DFT results

Cr3 Hf2 Ir1 (#194) by r²SCAN -> log moment slope with log volume 3.40, hydrostatic bulk modulus 133 GPa
As1 La5 Sn2 (#140) by r²SCAN -> log moment slope with log volume 3.23, hydrostatic bulk modulus 42.5 GPa
Co1 V5 (#65) by r²SCAN -> log moment slope with log volume 5.55, hydrostatic bulk modulus 188 GPa
Ag2 Ir3 O8 (#12) by r²SCAN -> log moment slope with log volume 5.91, hydrostatic bulk modulus 50.3 GPa
Cr1 Pt9 Zr2 (#123) by r²SCAN -> log moment slope with log volume 0.51, hydrostatic bulk modulus 234 GPa
Al2 Ti6 Zn1 (#12) by r²SCAN -> log moment slope with log volume 5.00, hydrostatic bulk modulus 118 GPa
Ca2 Ni1 Rh1 Si2 (#115) by r²SCAN -> log moment slope with log volume 0.94, hydrostatic bulk modulus 66.3 GPa
Al2 Fe1 Hf3 Zr3 (#189) by r²SCAN -> log moment slope with log volume 4.12
Pt1 Ta1 (#51) by r²SCAN -> log moment slope with log volume 1.38, hydrostatic bulk modulus 262 GPa
In1 Ti1 Zn1 (#194) by r²SCAN -> log moment slope with log volume 3.09, hydrostatic bulk modulus 95.0 GPa
HfZrNb4 (F-43m) by r²SCAN -> log moment slope with log volume 7.77, hydrostatic bulk modulus 145 GPa
Co1 Ir3 (#123) by r²SCAN -> log moment slope with log volume 1.37, hydrostatic bulk modulus 318 GPa
Au1 Fe3 N1 (#221) by r²SCAN -> log moment slope with log volume 0.55, hydrostatic bulk modulus 196 GPa